Simulation summary

At the r²SCAN with HSE06 band edges level, a Si_Ga center in cubic In3GaP4 in P-43m (in the growth limit that most favours this defect) shows an E_form (EF at midgap) of 0.03 eV.

According to r²SCAN with HSE06 band edges, a V_Y center in monoclinic SrYF5 in C2/c (in the growth limit that most favours this defect) has an E_form (EF at midgap) of -2.02 eV.

According to r²SCAN with HSE06 band edges, Cl on O's site in Zn2As2O7 in C2/c (site 8f at 0.05 0.35 0.44, in the growth that favours it most) has an E_form (EF at midgap) of 1.15 eV.

At the r²SCAN with HSE06 band edges level, a Si_B center in hexagonal Mg3(BO3)F3 in P6_3/m (in the growth limit that most favours this defect) shows an E_form (EF at midgap) of 1.67 eV.

At the r²SCAN with HSE06 band edges level, a Sr_Ag center in monoclinic AgGeSbO5 in C2/c (in the growth limit that most favours this defect) (remark: further charges may be stable) shows an E_form (EF at midgap) of 0.32 eV.

At the r²SCAN with HSE06 band edges level, a V_Si center in HT-clinoenstatite magnesium metasilicate (in the growth limit that most favours this defect) (remark: further charges may be stable) shows an E_form (EF at midgap) of 4.11 eV.

At the r²SCAN+rVV10 with HSE06 band edges level, an O_I center in orthorhombic Na2PbI4 in Cmmm (Wyckoff position 4g (0.24, 0, 0), chemical potential limit giving the lowest defect formation energy) (remark: further charges may be stable) shows an E_form (EF at midgap) of 1.22 eV.

According to r²SCAN with HSE06 band edges, a Sb_Ca center in orthorhombic calcium pyroantimonate (Ca2Sb2O7) in Imma (at (0, 0, 0) on Wyckoff site 4a, growth optimized to form this defect) (remark: further charges may be stable) has an E_form (EF at midgap) of -0.12 eV.